DFT results

orthorhombic ScTi2In (space group Cmcm) was studied in DFT (r2SCAN), where its magnon energy bandwidth equals 558 meV.